DFT results

With HSE06 hybrid DFT, we obtain for N on O's site next to Y on Zr's site in monoclinic ZrO2 in P21/c (remark: N_O–Y_Zr(+6) has rearranged away from the named sites; the host may rearrange around N_O–Y_Zr(+6); N_O–Y_Zr(+6) may not be converged; shallow levels aren't counted) a maximum stable charge of 6 e.
With HSE06 hybrid DFT, we obtain for an As–S defect pair (As(N)–S(N)) in GaN (remark: shallow levels aren't counted) a maximum stable charge of 2 e and a min. stable charge state of 1 e.
With HSE06 hybrid DFT, we obtain for a P–F defect pair (P(Si)–F(i)) in zinc blende Si0.5Ge0.5 in No. 216 (an ordered alloy) (remark: P_Si–F_i(+2) can rearrange into a lower defect; shallow levels aren't counted) a maximum stable charge of 2 e.
Calculations on an In–Si defect pair (In(Si)–Si(i)) in Si with HSE06 hybrid DFT (remark: shallow levels aren't counted) yield a maximum stable charge of 1 e and a min. stable charge state of 0 e.